{"compound": "WFe6Ir", "space_group": "P4/mmm", "method": "GGA-PBEsol", "remark": "another spin order may be lower", "total spin moment [μB per formula unit]": 13.18}
{"compound": "In2Ni2Sn", "space_group": "No. 156", "method": "r²SCAN", "magnetic moment per formula unit [μB]": 0.00}
{"compound": "F5NiOV", "space_group": "No. 145", "method": "PBE+U", "remark": "another spin order may be lower", "magnetic moment [μB/formula unit]": 0.66}
{"compound": "MnPbRb2S4", "space_group": "No. 121", "method": "AM05", "remark": "not the ground state", "net magnetic moment [μB/formula unit]": 0.00}